First-principles data

AgInTe<sub>2</sub> (Pmc2<sub>1</sub>) by HSE06 -> unit cell volume 274.7 Å³, number of atoms in the cell 8
SrMgPd<sub>2</sub>Hg (I-4m2) by r²SCAN -> volume of the unit cell 223.3 Å³, number of formula units Z 2
LiSc<sub>4</sub>O<sub>5</sub> (I4/m) by r²SCAN+rVV10 -> unit cell volume 208.2 Å³, number of atoms in the cell 20
B6P3AsSb2 (P3m1) by r²SCAN -> cell volume (12 atoms) 169.4 Å³
C2H4P4 (Cc) by r²SCAN+D3(BJ) -> conventional cell volume (40 atoms) 648.3 Å³
PtGeTe (P2<sub>1</sub>3) by r²SCAN+rVV10 -> volume of the conventional unit cell (12 atoms) 246.7 Å³, volume per atom 20.56 Å³
Ruddlesden-Popper Ba<sub>2</sub>ZrO<sub>4</sub> by HSE06 -> unit cell volume 235.3 Å³, number of atoms in the cell 14, volume per atom 16.81 Å³
TeO<sub>3</sub> (Imma) by r²SCAN -> volume of the conventional unit cell (Z = 4) 194.7 Å³, volume per atom 12.17 Å³